Calculated properties

Calculations on tetragonal Tl2NaKCl8 (I-4, tetragonal) with DFT-HSE06 yield a theoretical Eg^dir of 3.46 eV, a theoretical Eg^SOC of 3.45 eV and a theoretical lowest direct energy gap with spin–orbit effects of 3.45 eV.